Computed values

| formula | symmetry | system | functional | remark | formation energy [eV/atom] |
|---|---|---|---|---|---|
| Sn2Ti2NbS10 | #12 | - | HSE06+D3(BJ) | doubtful: it includes the strain energy of another functional's geometry | -1.05 |
| CaZnOS (calcium zinc oxysulfide) | #186 | - | DFT-r2SCAN | - | -2.10 |
| ordered Rb0.5Li0.5Br | #63 | - | r²SCAN+rVV10 | - | -1.86 |
| Sn2CaPbO6 | #123 | - | DFT-PBEsol | - | -1.82 |
| PbSi5C4Ge2 | #156 | - | PET-MAD-S 1.6 (machine-learned potential) | - | 0.41 |
| Hg2Mg2SSe3 | #156 | - | DFT-HSE06 | - | -0.85 |
| KCl3 (potassium trichloride) | #166 | - | vdW-DF-cx | - | -1.27 |
| Hf0.259Ti0.741Se2 | #164 | random substitutional alloy | r²SCAN+rVV10 | - | -1.36 |